Computed values

- CsK2Ag3Bi2 (space group R-3m): r2SCAN+rVV10 mean Bader charge on cesium atoms 0.69 e, mean Bader charge on potassium atoms 0.76 e, mean Bader charge on silver atoms -0.24 e, mean Bader charge on bismuth atoms -0.75 e
- W1.25V3.75Si3 (space group I4/mcm), random alloy: r2SCAN volume 13 A^3/atom
- Zn5Ga (space group P-62m, #189): PBEsol computed Eg 0.0 eV
- β-NaAlO2: r2SCAN minimum aluminum–oxygen bond distance d_min 1.76 angstrom, minimum sodium–oxygen bond distance d_min 2.30 angstrom
- Mg3SeS2 (space group Immm, #71), Al dopant on a Mg site (Al_Mg), Wyckoff position 4i (0, 0, 0.33), at the chemical potential limit that most favours the defect: r2SCAN with HSE06 band edges (remark: further charges may be stable) midgap formation energy 0.15 eV
- Au4AgSb (space group Cmmm, #65): SG4 volume 18 A^3/atom
- Sn4Ge2S3Te3 (space group P3m1): HSE06 (remark: doubtful: it includes the strain energy of another functional's geometry) formation energy per atom -0.2 eV atom⁻¹
- L12 ZrRh3 (space group Pm-3m): B3LYP K0 211 GPa
- Sc3Ni4As4 (space group Immm, #71): r2SCAN net magnetic moment μ 0.0 μB/atom
- Al2GeO (space group I-42d, #122): PET-OMAD-S (machine-learned potential) (remark: doubtful: the cell is unstable against strain in DFT) stiffness matrix element C11 -105.6 GPa, stiffness matrix element C12 297.1 GPa, stiffness matrix element C13 78.87 GPa, stiffness matrix element C33 151.5 GPa, stiffness matrix element C44 16.48 GPa
- Co4As3P (space group Pm): r2SCAN maximum ρλ over the transport axes 25.0 ×10⁻¹⁶ Ω m², degree of spin polarization of the current 26 %
- Hf2ZrCo2Si3 (space group Cmcm, #63): r2SCAN N_5d(EF) of Hf in states/(eV·Hf atom) 0.57, N_4d(EF) of Zr in states/(eV·Zr atom) 0.89, N_3d(EF) of Co in states/(eV·Co atom) 0.78, N_3p(EF) of Si in states/(eV·Si atom) 0.12
- Cs2HfTe3 (space group Cmcm, #63): r2SCAN+rVV10 c-axis hole mass mh,c 0.13 mₑ, hole effective mass along [010] 4.6 mₑ, hole effective mass along a 39 mₑ
- CoNi (space group Pmma): r2SCAN formation energy per atom 0.0 eV atom⁻¹
- CoNiPt (space group P21/m): r2SCAN N_3d(EF) of Co in states/(eV·Co atom) 1.12, N_3d(EF) of Ni in states/(eV·Ni atom) 0.98, N_5d(EF) of Pt in states/(eV·Pt atom) 0.47
- In3Al2PSb4 (space group Cm): HSE06 formation energy per atom -0.3 eV atom⁻¹
- In5P2AsSb2 (space group R3m, #160): r2SCAN+D4 computed Eg 0.0 eV
- WSeS (space group P-3m1, #164), missing Se atom (v_Se), at the defect's most favorable μ limit: r2SCAN+rVV10 with HSE06 band edges energy of formation for net charge 0 with the electron chemical potential at the VBM 1.95 eV, energy of formation for net charge -1 with the electron chemical potential at the VBM 3.00 eV, energy of formation for net charge -2 with the electron chemical potential at the VBM 4.64 eV
- Na2AuAs (space group Cmcm, #63): r2SCAN ratio of bulk modulus to shear modulus 1.90, speed of sound (longitudinal) 3.12 km s⁻¹, shear wave velocity 1.74 km s⁻¹, average sound speed v_avg 1.93 km s⁻¹, Debye temperature (ΘD) 204 K, minimum lattice contribution to the thermal conductivity 0.46 W/mK
- TiMnRhGe (space group F-43m, #216), constrained to the TiMnRhSn lattice: PET-OMat-S (machine-learned potential) lowest zone-centre optic mode frequency (negative when imaginary) 152.8 cm^-1
- Rb2Li2HfS4 (space group C2/m, #12): r2SCAN shifted to the HSE06 gap n (E ∥ c, λ = 589 nm) 2.20, refractive index at 589 nm normal to the bc plane 2.33, refractive index for 589 nm light polarised parallel to the b-axis 2.40
- FePt2Ga (space group I4/mmm, #139), +2% uniaxial deformation along [001], cell otherwise fixed: OFR2 net magnetic moment μ 0.8 μB/atom
- Ca5Ag4Ge (space group P4/mmm, #123): r2SCAN absorption cross section per unit volume of a small sphere in water from 400 to 700 nm 42 μm²/μm³, absorption cross section per unit volume of a small sphere in water from 700 to 1350 nm 5.1 μm²/μm³
- NiV2S6 (space group C2/m, #12): r2SCAN+rVV10 layer exfoliation energy 24.2 meV Å⁻², E_exf 71 meV/atom, N(EF) of the monolayer 0.22 per eV per atom, monolayer band overlap 0.62 eV, work function of the layer 5.82 eV
- ZnP4O11 (space group P-1, #2): r2SCAN formation energy per atom -2.2 eV atom⁻¹
- RbCr5S8 (space group C2/m, #12): r2SCAN and HSE06 largest ωLO among the polar modes 396 cm^-1
- LaAuBi (space group P6_3/mmc, #194), neutral missing Au atom (v_Au), cell size N_atoms = 36: PBEsol (remark: doubtful: the moment doesn't fit the electron count, so bands are partly filled on this k-mesh) total spin moment ms of the cell 0.556 Bohr magnetons, largest atomic spin magnetic moment 0.058 Bohr magnetons
- α-P3N5 (space group C2/c, #15), missing N atom (v_N), 8f (0.13, 0.36, 0.19): DD-RSH-CAM (remark: further charges may be stable) (0/+1) CTL above the VBM 2.34 eV, (0/+1) CTL below the CBM 4.08 eV, (-1/0) CTL above the VBM 3.26 eV, (-1/0) CTL below the CBM 3.16 eV, (-2/-1) CTL above the VBM 5.26 eV, (-2/-1) CTL below the CBM 1.16 eV
- Ba2CoSi2O7 (space group C2/c, #15): r2SCAN+U dω/dP of the highest-frequency phonon 6.4 cm-1/GPa, mode Grüneisen parameter γ(ω_max) 0.53, lowest mode Grüneisen parameter γi, excluding modes below 50 cm-1 0.0, volumetric elastic modulus 81 GPa
- Mg3TeO6 (space group R3, #146): r2SCAN mean Bader charge on magnesium atoms 1.76 e, mean Bader charge on tellurium atoms 3.43 e, mean Bader charge on oxygen atoms -1.45 e
- Lu2ZnO4 (space group C2/m, #12), valence-band holes: r2SCAN + SOC 300 K Seebeck coefficient when doped to 1e+18 carriers per cubic centimeter 661 uV/K, 300 K Seebeck coefficient when doped to 1e+19 carriers per cubic centimeter 464 uV/K, 300 K Seebeck coefficient when doped to 1e+20 carriers per cubic centimeter 279 uV/K, 300 K Seebeck coefficient when doped to 1e+21 carriers per cubic centimeter 150 uV/K
- Rb2NaAmI6 (space group R-3m, #166): r2SCAN+rVV10 NV (300 K) 2.1e+20 cm^-3, energy offset ΔE to the next same-spin valence band 0.00 eV, energy distance to the opposite-spin VBM 0.39 eV